Calculated properties

At the r2SCAN level, substitutional barium on the cesium site in CsAgCl$_3$ (space group I4/mmm) (1 out of 6) (remark: doubtful: the cell, or its vacuum, may be too small for this result) shows an average distance from the dopant site to its 12 nearest neighbors of 3.506 angstrom.